Calculations on CsDyMnS3 in Cmcm, #63 with r²SCAN+rVV10 shifted to the HSE06 gap yield an index of refraction along a at a wavelength of 589 nm of 2.32, a refractive index at 589 nm for light polarized along b of 2.13 and a n (E ∥ c, λ = 589 nm) of 2.35.

With PBEsol, we obtain for RbKAu2SeS in Amm2 (-1% biaxial strain in the (001) plane) a wavenumber of the lowest-lying optical phonon at the Brillouin zone centre (negative if imaginary) of 26.32 1/cm, a mean electronic dielectric constant ε∞ of 4.936 and a n_avg (long-wavelength limit, mean over directions) of 2.222.

Calculations on Sr2ZnP2 in Cmc21 with r²SCAN + SOC yield a Seebeck coefficient Sa of the undoped material at 600 K of -259 uV/K, a Seebeck coefficient Sa of the undoped material at 900 K of -236 uV/K, a Sb (undoped, 600 K) of 330 uV/K, a Sb (undoped, 900 K) of 313 uV/K, an intrinsic Seebeck coefficient along the c axis at 600 K of -439 uV/K and an intrinsic Seebeck coefficient along the c axis at 900 K of -316 uV/K.

Calculations on BiPdSe in P213 with PBEsol + SOC yield a Drude plasma energy of 3.0 eV, a square root of the mean-square Fermi velocity of 0.39 ×10⁶ m/s, a sum of the spin-up and spin-down DOS at the Fermi energy of 0.48 per eV per atom, a λe-ph of 0.40, a λtr of 0.39 and an energy below which phonons contribute 50% of the transport coupling constant λtr of 12 meV.

With HSE06, we obtain for MgZnSn2Sb4 in I-4 (1 + 1 superlattice) a V/N of 33 Å3/atom.

With r²SCAN+rVV10, we obtain for C12H12GdNaO12 in C2221, #20 (remark: has imaginary modes; without LO-TO splitting) a maximum zone-center phonon frequency (no LO-TO splitting) of 3709 1/cm.

With HSE06, we obtain for CaAl2Ge2 in C2/m, #12 an electronic density of states near the Fermi level (within about 0.4 eV) of 0.060 states/eV per atom.

Calculations on Sc2Mg2CuAgAu2 in P-4m2 with r²SCAN yield an imaginary part of the dielectric constant due to interband transitions at 0.5 eV of 95, an imaginary part of the dielectric constant due to interband transitions at 0.75 eV of 54, an imaginary part of the dielectric constant due to interband transitions at 1 eV of 23, an imaginary part of the dielectric constant due to interband transitions at 1.25 eV of 12, an imaginary part of the dielectric constant due to interband transitions at 1.5 eV of 7.7 and an imaginary part of the dielectric constant due to interband transitions at 2 eV of 6.5.

With r²SCAN, we obtain for BaAg2Bi2O6 in C2/m, #12 a plasma energy of 0.64 eV, a root-mean-square Fermi velocity of 2.95 ×10⁵ m/s, a λ × ρ0 of 369 ×10⁻¹⁶ Ω m², a lowest plasma frequency ωp of 0.28 eV, a max. plasma freq. of 0.87 eV and a resistivity × MFP along the best axis of 210 ×10⁻¹⁶ Ω m².

Calculations on P42/nmc ZrO2(101) on P-3m1 HfS2(0001) with r²SCAN+rVV10 with HSE06 band edges yield a valence band lineup (ZrO2 measured from HfS2) of -0.77 eV and a conduction band lineup (ZrO2 measured from HfS2) of 3.08 eV.

Calculations on Li2B3O4F3 in P212121, #19 (at 300 K) with r²SCAN yield a lattice thermal conductivity including grain-boundary scattering (100 nm grains) of 1.2 W m⁻¹ K⁻¹ and a constant-volume heat capacity of 2.24 MJ/(m³ K).

Calculations on CuAu2AgIn in P3m1, #156 with r²SCAN yield a V/N of 19 Å3/atom.